Computed values

| Formula | Symmetry | Functional | Unit cell volume [Å³] | Number of formula units Z | Volume per atom [Å³] |
|---|---|---|---|---|---|
| Y2PdSi | Amm2 | r2SCAN+rVV10 | 178.8 | 2 | 22.34 |